{"formula": "Sr2Ag3", "sg": "Immm", "xc": "DFT-r2SCAN", "imaginary part of the interband dielectric function at 0.5 eV": 75, "imaginary part of the interband dielectric function at 0.75 eV": 49, "imaginary part of the interband dielectric function at 1 eV": 28, "imaginary part of the interband dielectric function at 1.25 eV": 20, "imaginary part of the interband dielectric function at 1.5 eV": 13, "imaginary part of the interband dielectric function at 2 eV": 7.2}
{"formula": "rhombohedral indium monosulfide", "sg": "R3̄m", "case": "nanosheet, thickness of 4 layers", "xc": "HSE06+D3", "cleaving energy [J/m^2]": 0.2}
{"formula": "tetragonal Hg₂Rb₃F₇", "sg": "I4/mmm", "xc": "DFT-r2SCAN", "E_f [eV atom⁻¹]": -2.3}
{"formula": "In7Te10", "sg": "R32", "xc": "r²SCAN+SOC", "remark": "The undoped crystal's own electrons and holes change the coefficient by 10 μV/K or more up to 10¹⁸ per cm³ at 900 K, and the second set's often at heavier doping and lower temperature too. Those values hang on the gap, and on giving electrons and holes the same relaxation time. r2SCAN usually makes a gap too narrow. In the DFT code and without spin-orbit coupling, HSE06 gives these bands a gap of 1.72 eV", "undoped Seebeck coefficient at 600 K [uV/K]": -346, "undoped Seebeck coefficient at 900 K [uV/K]": -226}
{"formula": "orthorhombic Cu₂Na₄PSb", "sg": "Amm2", "xc": "DFT-PBEsol", "atomic volume [Å^3/atom]": 22}
{"formula": "orthorhombic AuTa", "sg": "Cmme", "xc": "DFT-PBEsol", "lowest ω_opt(Γ) (< 0 if imaginary) [cm^-1]": 46.07}
{"formula": "monoclinic Bi₂Pt₂Pd₃", "sg": "C2/m", "xc": "DFT-r2SCAN", "reflectance (λ = 450 nm) [%]": 54, "reflectance (λ = 550 nm) [%]": 58, "reflectance (λ = 633 nm) [%]": 62, "reflectance (λ = 650 nm) [%]": 62}
{"formula": "monoclinic C₁₆H₁₀Cl₂N₂O₄", "sg": "P2₁/c", "xc": "r²SCAN+rVV10", "average volume of carbon atoms by Bader partitioning [Å³]": 9.4, "average volume of hydrogen atoms by Bader partitioning [Å³]": 4.6, "average volume of oxygen atoms by Bader partitioning [Å³]": 17.1, "average volume of nitrogen atoms by Bader partitioning [Å³]": 13.5, "average volume of chlorine atoms by Bader partitioning [Å³]": 27.5}